First-principles data

formula; symmetry; system; theory; r2SCAN energy change on adsorption of N₂ without dissociation [eV]
Zn₂CuNi₁₂V; P4/mmm; (221)-oriented surface; r²SCAN; -0.64